[PET-OMAD-S (machine-learned potential)] B4 Zr3 in Immm (remark: without LO-TO splitting): highest phonon wavenumber at q = 0 (without LO–TO splitting) = 675 cm-1
[r²SCAN] Co1 Mn1 Pt1 Sn1 in P4/nmm: modulus of elasticity in shear = 52 GPa, Young's modulus E = 142 GPa
[r2SCAN+rVV10] CsSm2CuSe4 in Cmcm, at 300 K: cutoff frequency for 50% of the phonon heat transport = 36 cm-1, cutoff frequency for 90% of the phonon heat transport = 77 cm-1
[r²SCAN] La6Rh3P in P21/m: density of electronic states at εF = 0.57 per eV per atom
[DD-RSH-CAM] LiNbO3-type MgTiO3, Li atom occupying a Mg lattice site (LiMg): ε(3+/2+) − Ev = 1.64 eV, Ec − ε(3+/2+) = 4.82 eV, ε(0/-) − Ev = 1.86 eV, Ec − ε(0/-) = 4.59 eV
[r²SCAN] ZnSn(BO3)2 in R-3: average volume per atom = 9.6 Å³/atom
[r²SCAN] Ga2AlN3 in Imm2, at 300 K: lattice thermal conductivity along the a axis = 150 W m⁻¹ K⁻¹, phonon thermal conductivity along b = 110 W m⁻¹ K⁻¹, lattice thermal conductivity along the c axis = 120 W m⁻¹ K⁻¹
[r²SCAN] Al1 Mn2 W1 in P4/mmm: modulus of the Mn atomic spin moment with SO coupling = 2.66 Bohr magnetons